First-principles data

C₆H₁₀NNaO₉S (space group P1̄) by r²SCAN+rVV10 -> electrons per atom (filled shells, C 2p) 2.7, band centre from the valence band top (filled shells, C 2p) -4.72 eV, electrons per atom (filled shells, O 2p) 4.8, band centre from the valence band top (filled shells, O 2p) -3.49 eV, electrons per atom (filled shells, N 2p) 1.8, band centre from the valence band top (filled shells, N 2p) -7.77 eV
Cu₂BeSiTe₄ (2 1 1) surface (space group I4̄2m) by r2SCAN -> surface energy 0.41 J/m²
Hf₅Zr₂N₂ (space group C2/m) by r2SCAN -> states at the Fermi level per eV per atom of its element (Hf 5d) 0.89, states at the Fermi level per eV per atom of its element (Zr 4d) 1.04, states at the Fermi level per eV per atom of its element (N 2p) 0.099
β-Ga2O3 (space group C2/m), Ge on Ga's site next to a vacancy of Ga by PBE0 (remark: v_Ga can rearrange into a lower defect) -> binding energy (positive if they attract) (Ge_Ga(+1) + v_Ga(-1) → Ge_Ga–v_Ga(0)) 0.73 eV, binding energy (positive if they attract) (Ge_Ga(+1) + v_Ga(-3) → Ge_Ga–v_Ga(-2)) 1.76 eV
N₄₀O₂₀Si₄₀ glass, antimony-for-silicon substitution, averaged over sites by HSE06 (remark: this method failed its lab check in oxides; a learned potential made the glass) -> effective correlation energy U (charge 0) 0.43 eV
ZrOsAs (101̄0) surface (space group P6̄2m), thickness t = 22.7 Å by HSE06 (remark: doubtful: it includes the strain energy of another functional's geometry) -> surface energy 2.25 J/m²
BeSeO4 (space group C2221) by r²SCAN+rVV10 -> lattice thermal conductivity along a at 300 K by the Boltzmann equation in r2SCAN 6.71 W/(m K), lattice thermal conductivity along b at 300 K by the Boltzmann equation in r2SCAN 6.12 W/(m K), lattice thermal conductivity along c at 300 K by the Boltzmann equation in r2SCAN 8.74 W/(m K), free path beyond which half of the heat is carried at 300 K by the Boltzmann equation in r2SCAN 34.6 nm, mean lattice thermal conductivity with one isotope of each element at 300 K by the Boltzmann equation in r2SCAN 7.25 W/(m K), share of the heat-carrying phonons' scattering that is by four-phonon collisions at 300 K by the Boltzmann equation in r2SCAN 24.5 %
Ba3Ir(CN)3 (space group P63/m), (10-10) surface by r2SCAN -> surface ionization energy 1.97 eV
La₃IrPt₂Ga₃ (space group P6̄2m) by r2SCAN -> interband ε2 (0.5 eV) 72, interband ε2 (0.75 eV) 57, interband ε2 (1 eV) 28, interband ε2 (1.25 eV) 22, interband ε2 (1.5 eV) 23, interband ε2 (2 eV) 14
C18H12N4 (space group P-1) by HSE06 -> calculated least direct gap 2.16 eV, calculated band gap with spin-orbit coupling 2.16 eV
Ca₃Cu₂Zn₂As₄ (space group P3̄m1), lithium-for-calcium substitution, on the 2c site with fractional coordinates (0, 0, 0.27) by HSE06 -> transition level above valence band (0/-1) 0.00 eV, transition level below conduction band (0/-1) 0.67 eV
Hf₃SSe₅ (space group P31m) by rVV10 -> hole mass (harmonic mean over directions) 0.471 m_e, shear modulus (Hill average) 23.34 GPa, Young's modulus (Hill average) 57.59 GPa, elastic constant C11 115.5 GPa, elastic constant C12 24.01 GPa, elastic constant C13 11.06 GPa
HfZrO₄ (space group Pc), tantalum-for-hafnium substitution complexed with a lanthanum-for-hafnium substitution, ordered alloy by HSE06 (remark: some electrons of La_Hf–Ta_Hf(-4) may be the host's own) -> net spin moment (charge -4) 0 μB
Sr2HfCl8 (space group C2/m) by r²SCAN+rVV10 -> volume 28.5 Å³ per atom
Ba2TiOF6 (space group Cc) by r2SCAN -> hole mass (along c) 0.66 m_e
MoNCl3 (space group P-1) by r2SCAN -> r2SCAN gap without the coupling 1.87 eV